DFT results

Compound & Space group & Method & Lowest photon energy with direct absorption coefficient α$_{dir}$ ≥ 1 μm⁻¹ [eV] & Computed excess of the optical onset over the energy gap [eV] & Lowest photon energy with direct absorption coefficient α$_{dir}$ ≥ 10 μm⁻¹ [eV] & Direct optical absorption coefficient α at λ = 589 nm [per μm] & Theoretical maximum power conversion efficiency of a 0.5 μm thick solar cell from direct absorption [%] \\
\hline
CaTiO$_3$ & #148 & r²SCAN shifted to the HSE06 gap & 5.46 & 0.03 & 5.61 & 0.00 & 0.0 \\
CsCo$_2$ScCl$_8$ & #12 & r²SCAN+U+rVV10 shifted to the HSE06 gap & 4.32 & 0.10 & 4.77 & 0.00 & 0.0 \\
FrRbH$_2$Cl$_4$ & #97 & r²SCAN+rVV10 shifted to the HSE06 gap & 6.60 & 0.04 & 7.63 & 0.00 & 0.0 \\
CaSeO$_4$ & #63 & r²SCAN shifted to the HSE06 gap & 6.66 & 0.73 & 7.01 & 0.00 & 0.0 \\
K$_2$ZnO$_2$ & #72 & r²SCAN shifted to the HSE06 gap & 3.79 & 0.08 & 4.62 & 0.00 & 0.3 \\
TeO$_2$ & #15 & r²SCAN+rVV10 shifted to the HSE06 gap & 4.79 & 1.02 & 4.81 & 0.00 & 0.0 \\
BaP$_2$TeO$_8$ & #155 & r²SCAN shifted to the HSE06 gap+SOC & 4.18 & 0.12 & 4.18 & 0.00 & 0.0 \\
LiHgPS$_4$ & #82 & r²SCAN shifted to the HSE06 gap & 3.58 & 0.23 & 3.89 & 0.00 & 0.9 \\
UCs2S2F2 & C2/m & r²SCAN+rVV10 shifted to the HSE06 gap & 3.18 & 0.08 & 3.73 & 0.00 & 2.3 \\
Co(H$_2$PO$_2$)Cl·H$_2$O & #61 & r²SCAN+U+rVV10 shifted to the HSE06 gap & 4.85 & 0.03 & 6.90 & 0.00 & 0.0 \\
Rb$_2$AgBr$_3$ & #62 & r²SCAN+rVV10 shifted to the HSE06 gap & 4.05 & 0.04 & 4.79 & 0.00 & 0.0 \\
CaYb(CN$_2$)Br$_2$ & #8 & r²SCAN shifted to the HSE06 gap & 3.16 & 0.08 & 3.23 & 0.00 & 3.0 \\